{"compound": "TbNd₂Na₃Se₆", "space_group": "C2/m, monoclinic", "method": "r²SCAN+rVV10", "remark": "4f levels left out", "energy above the ground-state hull [meV atom⁻¹]": 2, "density ρ [g/cc]": 5.20}
{"compound": "AgGdRaS₃", "space_group": "C2/m, monoclinic", "method": "r²SCAN+rVV10", "energy above the ground-state hull [meV atom⁻¹]": 16, "crystal binding energy relative to isolated atoms [eV/atom]": 4.89, "density ρ [g/cc]": 6.35}
{"compound": "MgMn5Ti(PO4)6", "space_group": "P1", "method": "r²SCAN+U", "energy above the ground-state hull [meV atom⁻¹]": 73, "density ρ [g/cc]": 3.23}
{"compound": "Na₆Ca₃MnC₆O₁₈F₂", "space_group": "P1, triclinic", "method": "r²SCAN+U", "energy above the ground-state hull [meV atom⁻¹]": 2, "density ρ [g/cc]": 2.74}
{"compound": "SnZnAsP", "space_group": "I2₁2₁2₁, orthorhombic", "method": "r2SCAN meta-GGA", "energy above the ground-state hull [meV atom⁻¹]": 5, "crystal binding energy relative to isolated atoms [eV/atom]": 3.01, "density ρ [g/cc]": 5.04, "spin-orbit-corrected formation energy per atom [eV/atom]": -0.261}
{"compound": "Cs3GeS3", "space_group": "C2/m", "method": "r²SCAN+rVV10", "energy above the ground-state hull [meV atom⁻¹]": 0.0, "crystal binding energy relative to isolated atoms [eV/atom]": 3.49, "density ρ [g/cc]": 3.91}
{"compound": "W₂TlCs₃S₈", "space_group": "P3̄m1, trigonal", "method": "r²SCAN+rVV10", "energy above the ground-state hull [meV atom⁻¹]": 47, "crystal binding energy relative to isolated atoms [eV/atom]": 4.31, "density ρ [g/cc]": 4.42, "spin-orbit-corrected formation energy per atom [eV/atom]": -0.996}
{"compound": "NaAsTeO5", "space_group": "P-1", "method": "r2SCAN meta-GGA", "energy above the ground-state hull [meV atom⁻¹]": 0.0, "crystal binding energy relative to isolated atoms [eV/atom]": 3.99, "density ρ [g/cc]": 4.39, "spin-orbit-corrected formation energy per atom [eV/atom]": -1.434}
{"compound": "PaKBr₅", "space_group": "C2/c, monoclinic", "method": "r²SCAN+rVV10", "energy above the ground-state hull [meV atom⁻¹]": 67, "crystal binding energy relative to isolated atoms [eV/atom]": 3.91, "density ρ [g/cc]": 4.37, "spin-orbit-corrected formation energy per atom [eV/atom]": -1.736}
{"compound": "VTl₄Cl₇", "space_group": "C2/m, monoclinic", "method": "r²SCAN+U+rVV10", "energy above the ground-state hull [meV atom⁻¹]": 40, "density ρ [g/cc]": 5.42, "spin-orbit-corrected formation energy per atom [eV/atom]": -1.196}
{"compound": "PuLiNaCl₅", "space_group": "C2/c, monoclinic", "method": "r²SCAN+U", "energy above the ground-state hull [meV atom⁻¹]": 51, "density ρ [g/cc]": 3.35}
{"compound": "C2H5CuINS", "space_group": "P31c", "method": "r²SCAN+rVV10", "energy above the ground-state hull [meV atom⁻¹]": 144, "crystal binding energy relative to isolated atoms [eV/atom]": 3.90, "density ρ [g/cc]": 2.82, "spin-orbit-corrected formation energy per atom [eV/atom]": -0.208}